Calculations on La4Sb3N2 (C2/m) with r2SCAN+rVV10 yield a hull distance of 88 meV/atom, an energy of cohesion of 5.22 eV/atom, a density of states at the Fermi level of 0.53 per eV per atom, a bare linear specific-heat coefficient γb of 11.34 mJ/(mol K²), a crystallographic density Dx of 5.95 g/cm³ and a formation energy per atom including spin-orbit coupling of -1.347 eV/atom. With r²SCAN, we obtain for Al2Dy3 (P4_2/mnm) a hull distance of 15 meV/atom, a density of states at the Fermi level of 0.69 per eV per atom, a bare linear specific-heat coefficient γb of 8.10 mJ/(mol K²), a crystallographic density Dx of 7.02 g/cm³ and a total magnetic moment μ_tot excluding 4f electrons of 0.00 μB per formula unit. Measurements on Al2Dy3 (phase not stated) find a density of 7.135 g/cm³ (X-ray density). Calculations on PaSr2H8 (Immm) with r²SCAN yield a hull distance of 0.0 meV/atom, an energy of cohesion of 3.14 eV/atom, a density of states at the Fermi level of 0.06 per eV per atom, a bare linear specific-heat coefficient γb of 1.6 mJ/(mol K²), a crystallographic density Dx of 5.39 g/cm³ and a formation energy per atom including spin-orbit coupling of -0.538 eV/atom. Calculations on RuBaAsF (P4/nmm) with r²SCAN yield a hull distance of 0.0 meV/atom, an energy of cohesion of 5.11 eV/atom, a density of states at the Fermi level of 0.17 per eV per atom, a bare linear specific-heat coefficient γb of 1.60 mJ/(mol K²) and a crystallographic density Dx of 6.71 g/cm³. With r2SCAN+rVV10, we obtain for Y8As3Te4Se (R-3m) a hull distance of 13 meV/atom, an energy of cohesion of 5.33 eV/atom, a density of states at the Fermi level of 0.33 per eV per atom, a bare linear specific-heat coefficient γb of 12.3 mJ/(mol K²), a crystallographic density Dx of 5.95 g/cm³ and a formation energy per atom including spin-orbit coupling of -1.785 eV/atom. With r²SCAN, we obtain for TiCrN2 (R-3m) a hull distance of 29 meV/atom, an energy of cohesion of 5.81 eV/atom, a density of states at the Fermi level of 0.25 per eV per atom, a bare linear specific-heat coefficient γb of 2.40 mJ/(mol K²) and a crystallographic density Dx of 5.79 g/cm³. With r²SCAN, we obtain for Co12GdB6 (R-3m) a hull distance of 13 meV/atom, an energy of cohesion of 5.40 eV/atom, a density of states at the Fermi level of 0.58 per eV per atom, a bare linear specific-heat coefficient γb of 25.8 mJ/(mol K²) and a crystallographic density Dx of 8.29 g/cm³. Calculations on EuAgSb (P63/mmc) with r2SCAN+rVV10 yield a hull distance of 0.0 meV/atom, an energy of cohesion of 3.64 eV/atom, a density of states at the Fermi level of 0.16 per eV per atom, a bare linear specific-heat coefficient γb of 1.14 mJ/(mol K²), a crystallographic density Dx of 8.01 g/cm³ and a formation energy per atom including spin-orbit coupling of -0.856 eV/atom.